Q: What does optB86b-vdW give for rhombohedral PtRh in R-3m?
A: The mean density of states in a window of roughly ±0.2 eV centred on E_F is 1.625 states/eV per atom and the mean Fermi speed is 3.938 10⁵ m/s.

Q: What does HISS+SOC give for cubic AgYZn2 in Fm-3m?
A: The mean density of states in a window of roughly ±0.2 eV centred on E_F is 0.315 states/eV per atom and the mean Fermi speed is 7.443 10⁵ m/s.

Task: estimate the DFT-r2SCAN result for Mg3CuZn2CdSi2 in Amm2.
Answer: mean density of states in a window of roughly ±0.2 eV centred on E_F 0.291 states/eV per atom

Q: What does TPSS give for tetragonal AgAuC2Ir2Lu4 in I4/mmm?
A: The mean density of states in a window of roughly ±0.2 eV centred on E_F is 0.278 states/eV per atom.